Computed values

Calculations on MnSn2Se3 (space group Pnma) with r2SCAN yield an asymptotic Curie temperature of -241 K.
With r2SCAN, we obtain for RbNa2Pa2O7 (space group I4/mmm) an asymptotic Curie temperature of 89 K.
Calculations on Na3Sr2MoO6 (space group C2/m) with r2SCAN+U yield an asymptotic Curie temperature of -6.3 K.
Calculations on Rb4RuO5 (space group C2) with r2SCAN yield an asymptotic Curie temperature of -13 K.
Calculations on Li5Cr3(PO4)4 (space group P1) with r2SCAN+U yield an asymptotic Curie temperature of -65 K.
With r2SCAN+U, we obtain for MnPtTeO6 (space group P-31c) an asymptotic Curie temperature of -38 K.
With r2SCAN+U, we obtain for AgNiScF6 (space group P-31c) an asymptotic Curie temperature of -0.45 K.
Calculations on YMg (space group P4/nmm) with r2SCAN yield an asymptotic Curie temperature of 34 K.
Calculations on NiNb2O6 (space group Pbcn) with r2SCAN+U yield an asymptotic Curie temperature of 11 K.
Calculations on melilite-type SrGdAl3O7 (space group Cmm2) with r2SCAN yield an asymptotic Curie temperature of -1.8 K.
With r2SCAN+U+rVV10, we obtain for CsRbCoCl4 (space group P21/m) an asymptotic Curie temperature of -4.4 K.
Calculations on V5GaAl2 (space group I4/mmm) with r2SCAN (remark: With all its spins parallel, the crystal lies 9.9 meV per spin above this order in r2SCAN, which is far less than in the model. So its spins don't follow the model, and none of these values can be relied on) yield an asymptotic Curie temperature of -335 K.
With r2SCAN, we obtain for Gd3NbO7 (space group C2221) an asymptotic Curie temperature of -16 K.
Calculations on PtRhF6 (space group C2) with r2SCAN yield an asymptotic Curie temperature of -40 K.
Calculations on K3Ni2O4 (space group P21/m) with r2SCAN+U yield an asymptotic Curie temperature of 3.2 K.
With r2SCAN, we obtain for Y4Mo4O11 (space group Pbam) an asymptotic Curie temperature of -389 K.
With r2SCAN, we obtain for Gd4VO4Se4 (space group C2/m) an asymptotic Curie temperature of -18 K.
Calculations on RaMnN2 (space group Cmce) with r2SCAN yield an asymptotic Curie temperature of 55 K.
With r2SCAN+U+rVV10, we obtain for Mn3PdO8 (space group R-3m) an asymptotic Curie temperature of 61 K.
Calculations on Sr2CoN2 (space group C2/m) with r2SCAN yield an asymptotic Curie temperature of -820 K.
Calculations on RbMnSbCl6 (space group P312) with r2SCAN+U+rVV10 yield an asymptotic Curie temperature of -1.8 K.
With r2SCAN, we obtain for CoCr2GeO6 (space group R3) an asymptotic Curie temperature of -117 K.
With r2SCAN, we obtain for LaInIrO6 (space group P-31c) an asymptotic Curie temperature of -239 K.
Calculations on Mn3WO6 (space group R-3) with r2SCAN+U yield an asymptotic Curie temperature of -60 K.
Calculations on Na3In2CrO6 (space group C2/m) with r2SCAN+U yield an asymptotic Curie temperature of -20 K.
Calculations on CsMgMoCl6 (space group P312) with r2SCAN+U+rVV10 yield an asymptotic Curie temperature of -1.5 K.
Calculations on C22H32CoN2O10 (space group P1) with r2SCAN+rVV10 yield an asymptotic Curie temperature of -0.37 K.
With r2SCAN+U, we obtain for MgNi4O8 (space group R-3m) an asymptotic Curie temperature of -26 K.
Calculations on La2CoAgN (space group P4/mmm) with r2SCAN yield an asymptotic Curie temperature of 488 K.
With r2SCAN+U, we obtain for LaCr(AsO4)2 (space group P-3m1) an asymptotic Curie temperature of -32 K.
With r2SCAN+U, we obtain for Ca2MnHfO6 (space group P21/c) an asymptotic Curie temperature of -33 K.
With r2SCAN+rVV10, we obtain for MnP2S8 (space group P-1) an asymptotic Curie temperature of -26 K.